DFT results

Sn3LaS6 [P21/m] by hybrid DFT (HSE06) => computed E_g (with SOC) 0.00 eV
Ir2La3 [R-3c] by DFT (r2SCAN) => computed E_g (with SOC) 0.00 eV
Bi2InCa [P4/mmm] by r²SCAN+rVV10 => computed E_g (with SOC) 0.00 eV
PtRh5Fe6 [P2/m] by DFT (r2SCAN) => computed E_g (with SOC) 0.00 eV